Q: What does r²SCAN+rVV10 shifted to the HSE06 gap give for Y3SeBr4Cl3 in P3m1?
A: The optical absorption edge at 1 μm⁻¹ (direct transitions only) is 4.36 eV, the calculated absorption edge offset above Eg is 0.15 eV, the optical absorption edge at 10 μm⁻¹ (direct transitions only) is 4.46 eV, the absorption coefficient at 589 nm from direct transitions is 0.00 per μm and the maximum theoretical PV efficiency for a 0.5-micrometer-thick absorber (direct absorption only) is 0.0 %.

Task: estimate the r²SCAN+rVV10 shifted to the HSE06 gap result for C9H15N3O6S in P-1.
Answer: optical absorption edge at 1 μm⁻¹ (direct transitions only) 3.24 eV, calculated absorption edge offset above Eg 0.02 eV, optical absorption edge at 10 μm⁻¹ (direct transitions only) 3.39 eV, absorption coefficient at 589 nm from direct transitions 0.00 per μm and maximum theoretical PV efficiency for a 0.5-micrometer-thick absorber (direct absorption only) 2.6 %

Q: What does r²SCAN+U shifted to the HSE06 gap give for NiSc2B4O10 in P21/c?
A: The optical absorption edge at 1 μm⁻¹ (direct transitions only) is 5.81 eV, the calculated absorption edge offset above Eg is 0.67 eV, the optical absorption edge at 10 μm⁻¹ (direct transitions only) is 6.40 eV, the absorption coefficient at 589 nm from direct transitions is 0.00 per μm and the maximum theoretical PV efficiency for a 0.5-micrometer-thick absorber (direct absorption only) is 0.0 %.

Task: estimate the r²SCAN shifted to the HSE06 gap + SOC result for KLiBi2F8 in P-1.
Answer: optical absorption edge at 1 μm⁻¹ (direct transitions only) 5.55 eV, calculated absorption edge offset above Eg 0.68 eV, optical absorption edge at 10 μm⁻¹ (direct transitions only) 5.76 eV, absorption coefficient at 589 nm from direct transitions 0.00 per μm and maximum theoretical PV efficiency for a 0.5-micrometer-thick absorber (direct absorption only) 0.0 %

Q: What does r²SCAN shifted to the HSE06 gap give for Ca3SeO6 in R-3?
A: The optical absorption edge at 1 μm⁻¹ (direct transitions only) is 4.83 eV, the calculated absorption edge offset above Eg is 0.60 eV, the optical absorption edge at 10 μm⁻¹ (direct transitions only) is 5.47 eV, the absorption coefficient at 589 nm from direct transitions is 0.00 per μm and the maximum theoretical PV efficiency for a 0.5-micrometer-thick absorber (direct absorption only) is 0.0 %.

Q: What does r²SCAN shifted to the HSE06 gap give for AgMgF3 in R-3c?
A: The optical absorption edge at 1 μm⁻¹ (direct transitions only) is 5.08 eV, the calculated absorption edge offset above Eg is 0.80 eV, the optical absorption edge at 10 μm⁻¹ (direct transitions only) is 7.01 eV, the absorption coefficient at 589 nm from direct transitions is 0.00 per μm and the maximum theoretical PV efficiency for a 0.5-micrometer-thick absorber (direct absorption only) is 0.0 %.

Task: estimate the r²SCAN+rVV10 shifted to the HSE06 gap result for C10H14Cl4N4Zn in C2/c.
Answer: optical absorption edge at 1 μm⁻¹ (direct transitions only) 4.13 eV, calculated absorption edge offset above Eg 0.13 eV, optical absorption edge at 10 μm⁻¹ (direct transitions only) 4.21 eV, absorption coefficient at 589 nm from direct transitions 0.00 per μm and maximum theoretical PV efficiency for a 0.5-micrometer-thick absorber (direct absorption only) 0.0 %

Q: What does r²SCAN+rVV10 shifted to the HSE06 gap give for thallic iodate in R-3?
A: The optical absorption edge at 1 μm⁻¹ (direct transitions only) is 3.62 eV, the calculated absorption edge offset above Eg is 0.05 eV, the optical absorption edge at 10 μm⁻¹ (direct transitions only) is 4.00 eV, the absorption coefficient at 589 nm from direct transitions is 0.00 per μm and the maximum theoretical PV efficiency for a 0.5-micrometer-thick absorber (direct absorption only) is 0.8 %.

Q: What does r²SCAN shifted to the HSE06 gap give for CsLiUF8 in I-4?
A: The optical absorption edge at 1 μm⁻¹ (direct transitions only) is 4.57 eV, the calculated absorption edge offset above Eg is 0.06 eV, the optical absorption edge at 10 μm⁻¹ (direct transitions only) is 4.76 eV, the absorption coefficient at 589 nm from direct transitions is 0.00 per μm and the maximum theoretical PV efficiency for a 0.5-micrometer-thick absorber (direct absorption only) is 0.0 %.

Task: estimate the r²SCAN shifted to the HSE06 gap result for KPO2NH in R-3.
Answer: optical absorption edge at 1 μm⁻¹ (direct transitions only) 8.07 eV, calculated absorption edge offset above Eg 0.94 eV, optical absorption edge at 10 μm⁻¹ (direct transitions only) 8.70 eV, absorption coefficient at 589 nm from direct transitions 0.00 per μm and maximum theoretical PV efficiency for a 0.5-micrometer-thick absorber (direct absorption only) 0.0 %

Task: estimate the r²SCAN+rVV10 shifted to the HSE06 gap result for C6H8N2NiO4S in Cmcm.
Answer: optical absorption edge at 1 μm⁻¹ (direct transitions only) 3.85 eV, calculated absorption edge offset above Eg 0.02 eV, optical absorption edge at 10 μm⁻¹ (direct transitions only) 3.88 eV, absorption coefficient at 589 nm from direct transitions 0.00 per μm and maximum theoretical PV efficiency for a 0.5-micrometer-thick absorber (direct absorption only) 0.2 %

Q: What does r²SCAN shifted to the HSE06 gap give for K2RuF8 in C2/m?
A: The optical absorption edge at 1 μm⁻¹ (direct transitions only) is 3.74 eV, the calculated absorption edge offset above Eg is 0.19 eV, the optical absorption edge at 10 μm⁻¹ (direct transitions only) is 4.94 eV, the absorption coefficient at 589 nm from direct transitions is 0.00 per μm and the maximum theoretical PV efficiency for a 0.5-micrometer-thick absorber (direct absorption only) is 0.6 %.

Q: What does r²SCAN+rVV10 shifted to the HSE06 gap give for C4H3KN2O2S in P2/c?
A: The optical absorption edge at 1 μm⁻¹ (direct transitions only) is 4.13 eV, the calculated absorption edge offset above Eg is 0.00 eV, the optical absorption edge at 10 μm⁻¹ (direct transitions only) is 4.20 eV, the absorption coefficient at 589 nm from direct transitions is 0.00 per μm and the maximum theoretical PV efficiency for a 0.5-micrometer-thick absorber (direct absorption only) is 0.0 %.

Q: What does r²SCAN+rVV10 shifted to the HSE06 gap give for C4HBr2NO2 in P21/c?
A: The optical absorption edge at 1 μm⁻¹ (direct transitions only) is 2.97 eV, the calculated absorption edge offset above Eg is 0.01 eV, the optical absorption edge at 10 μm⁻¹ (direct transitions only) is 3.33 eV, the absorption coefficient at 589 nm from direct transitions is 0.00 per μm and the maximum theoretical PV efficiency for a 0.5-micrometer-thick absorber (direct absorption only) is 4.9 %.

Task: estimate the r²SCAN+U shifted to the HSE06 gap result for Rb8Co3O8 in C2/m.
Answer: optical absorption edge at 1 μm⁻¹ (direct transitions only) 3.51 eV, calculated absorption edge offset above Eg 0.43 eV, optical absorption edge at 10 μm⁻¹ (direct transitions only) 4.53 eV, absorption coefficient at 589 nm from direct transitions 0.00 per μm and maximum theoretical PV efficiency for a 0.5-micrometer-thick absorber (direct absorption only) 1.0 %

Q: What does r²SCAN shifted to the HSE06 gap give for BaGaF5 in C2/c?
A: The optical absorption edge at 1 μm⁻¹ (direct transitions only) is 8.71 eV, the calculated absorption edge offset above Eg is 0.47 eV, the optical absorption edge at 10 μm⁻¹ (direct transitions only) is 9.24 eV, the absorption coefficient at 589 nm from direct transitions is 0.00 per μm and the maximum theoretical PV efficiency for a 0.5-micrometer-thick absorber (direct absorption only) is 0.0 %.

Q: What does r²SCAN+U shifted to the HSE06 gap give for Rb2KUO4 in C2/m?
A: The optical absorption edge at 1 μm⁻¹ (direct transitions only) is 4.74 eV, the calculated absorption edge offset above Eg is 1.10 eV, the optical absorption edge at 10 μm⁻¹ (direct transitions only) is 5.64 eV, the absorption coefficient at 589 nm from direct transitions is 0.00 per μm and the maximum theoretical PV efficiency for a 0.5-micrometer-thick absorber (direct absorption only) is 0.0 %.

Q: What does r²SCAN shifted to the HSE06 gap give for Ti2O(PO4)2 in P-1?
A: The optical absorption edge at 1 μm⁻¹ (direct transitions only) is 4.86 eV, the calculated absorption edge offset above Eg is 0.06 eV, the optical absorption edge at 10 μm⁻¹ (direct transitions only) is 5.05 eV, the absorption coefficient at 589 nm from direct transitions is 0.00 per μm and the maximum theoretical PV efficiency for a 0.5-micrometer-thick absorber (direct absorption only) is 0.0 %.

Task: estimate the r²SCAN+rVV10 shifted to the HSE06 gap result for Pb2Cu(OH)2Cl3 in I41/acd.
Answer: optical absorption edge at 1 μm⁻¹ (direct transitions only) 3.45 eV, calculated absorption edge offset above Eg 0.19 eV, optical absorption edge at 10 μm⁻¹ (direct transitions only) 4.41 eV, absorption coefficient at 589 nm from direct transitions 0.00 per μm and maximum theoretical PV efficiency for a 0.5-micrometer-thick absorber (direct absorption only) 1.5 %

Q: What does r²SCAN+U shifted to the HSE06 gap give for Bi3FeO6 in Cmc21?
A: The optical absorption edge at 1 μm⁻¹ (direct transitions only) is 3.47 eV, the calculated absorption edge offset above Eg is 0.41 eV, the optical absorption edge at 10 μm⁻¹ (direct transitions only) is 3.84 eV, the absorption coefficient at 589 nm from direct transitions is 0.00 per μm and the maximum theoretical PV efficiency for a 0.5-micrometer-thick absorber (direct absorption only) is 1.1 %.

Q: What does r²SCAN shifted to the HSE06 gap give for K9Sm3Si12O32F2 in P-1 (remark: 4f levels left out)?
A: The optical absorption edge at 1 μm⁻¹ (direct transitions only) is 6.93 eV, the calculated absorption edge offset above Eg is 0.60 eV, the optical absorption edge at 10 μm⁻¹ (direct transitions only) is 8.20 eV, the absorption coefficient at 589 nm from direct transitions is 0.00 per μm and the maximum theoretical PV efficiency for a 0.5-micrometer-thick absorber (direct absorption only) is 0.0 %.

Q: What does r²SCAN+rVV10 shifted to the HSE06 gap give for Rb3Pm2SmS6 in C2/m (remark: 4f levels left out)?
A: The optical absorption edge at 1 μm⁻¹ (direct transitions only) is 3.63 eV, the calculated absorption edge offset above Eg is 0.50 eV, the optical absorption edge at 10 μm⁻¹ (direct transitions only) is 3.73 eV, the absorption coefficient at 589 nm from direct transitions is 0.00 per μm and the maximum theoretical PV efficiency for a 0.5-micrometer-thick absorber (direct absorption only) is 0.7 %.

Q: What does r²SCAN shifted to the HSE06 gap give for LaNdCu2O2S2 in P4mm (remark: 4f levels left out)?
A: The optical absorption edge at 1 μm⁻¹ (direct transitions only) is 2.92 eV, the calculated absorption edge offset above Eg is 0.05 eV, the optical absorption edge at 10 μm⁻¹ (direct transitions only) is 3.61 eV, the absorption coefficient at 589 nm from direct transitions is 0.00 per μm and the maximum theoretical PV efficiency for a 0.5-micrometer-thick absorber (direct absorption only) is 5.5 %.

Q: What does r²SCAN shifted to the HSE06 gap give for AgMo2SbO8 in I-4?
A: The optical absorption edge at 1 μm⁻¹ (direct transitions only) is 3.26 eV, the calculated absorption edge offset above Eg is 0.50 eV, the optical absorption edge at 10 μm⁻¹ (direct transitions only) is 3.38 eV, the absorption coefficient at 589 nm from direct transitions is 0.00 per μm and the maximum theoretical PV efficiency for a 0.5-micrometer-thick absorber (direct absorption only) is 2.0 %.

Q: What does r²SCAN shifted to the HSE06 gap give for Co3(C4O4)2(OH)2 in C2/m?
A: The optical absorption edge at 1 μm⁻¹ (direct transitions only) is 3.27 eV, the calculated absorption edge offset above Eg is 0.01 eV, the optical absorption edge at 10 μm⁻¹ (direct transitions only) is 4.36 eV, the absorption coefficient at 589 nm from direct transitions is 0.00 per μm and the maximum theoretical PV efficiency for a 0.5-micrometer-thick absorber (direct absorption only) is 2.4 %.

Q: What does r²SCAN+U shifted to the HSE06 gap give for KCe2Br7 in Cmmm?
A: The optical absorption edge at 1 μm⁻¹ (direct transitions only) is 4.97 eV, the calculated absorption edge offset above Eg is 0.74 eV, the optical absorption edge at 10 μm⁻¹ (direct transitions only) is 5.86 eV, the absorption coefficient at 589 nm from direct transitions is 0.00 per μm and the maximum theoretical PV efficiency for a 0.5-micrometer-thick absorber (direct absorption only) is 0.0 %.

Q: What does r²SCAN shifted to the HSE06 gap give for lead zirconate titanate 50/50 in R3m?
A: The optical absorption edge at 1 μm⁻¹ (direct transitions only) is 3.97 eV, the calculated absorption edge offset above Eg is 0.09 eV, the optical absorption edge at 10 μm⁻¹ (direct transitions only) is 4.54 eV, the absorption coefficient at 589 nm from direct transitions is 0.00 per μm and the maximum theoretical PV efficiency for a 0.5-micrometer-thick absorber (direct absorption only) is 0.0 %.

Task: estimate the r²SCAN+rVV10 shifted to the HSE06 gap result for C16H16BrNO4 in Cc.
Answer: optical absorption edge at 1 μm⁻¹ (direct transitions only) 3.96 eV, calculated absorption edge offset above Eg 0.04 eV, optical absorption edge at 10 μm⁻¹ (direct transitions only) 3.96 eV, absorption coefficient at 589 nm from direct transitions 0.00 per μm and maximum theoretical PV efficiency for a 0.5-micrometer-thick absorber (direct absorption only) 0.0 %

Q: What does r²SCAN+rVV10 shifted to the HSE06 gap give for C14H12O8SZn in P2/c?
A: The optical absorption edge at 1 μm⁻¹ (direct transitions only) is 4.37 eV, the calculated absorption edge offset above Eg is 0.00 eV, the optical absorption edge at 10 μm⁻¹ (direct transitions only) is 4.40 eV, the absorption coefficient at 589 nm from direct transitions is 0.00 per μm and the maximum theoretical PV efficiency for a 0.5-micrometer-thick absorber (direct absorption only) is 0.0 %.

Q: What does r²SCAN+U+rVV10 shifted to the HSE06 gap give for TlBiMnCl6 in P-31c?
A: The optical absorption edge at 1 μm⁻¹ (direct transitions only) is 4.37 eV, the calculated absorption edge offset above Eg is 0.06 eV, the optical absorption edge at 10 μm⁻¹ (direct transitions only) is 4.56 eV, the absorption coefficient at 589 nm from direct transitions is 0.00 per μm and the maximum theoretical PV efficiency for a 0.5-micrometer-thick absorber (direct absorption only) is 0.0 %.

Q: What does r²SCAN+rVV10 shifted to the HSE06 gap give for Tl3GdBr6 in C2?
A: The optical absorption edge at 1 μm⁻¹ (direct transitions only) is 4.80 eV, the calculated absorption edge offset above Eg is 0.90 eV, the optical absorption edge at 10 μm⁻¹ (direct transitions only) is 5.01 eV, the absorption coefficient at 589 nm from direct transitions is 0.00 per μm and the maximum theoretical PV efficiency for a 0.5-micrometer-thick absorber (direct absorption only) is 0.0 %.

Q: What does r²SCAN+U shifted to the HSE06 gap give for SrFeAlO4 in I-4?
A: The optical absorption edge at 1 μm⁻¹ (direct transitions only) is 4.35 eV, the calculated absorption edge offset above Eg is 0.01 eV, the optical absorption edge at 10 μm⁻¹ (direct transitions only) is 5.20 eV, the absorption coefficient at 589 nm from direct transitions is 0.00 per μm and the maximum theoretical PV efficiency for a 0.5-micrometer-thick absorber (direct absorption only) is 0.0 %.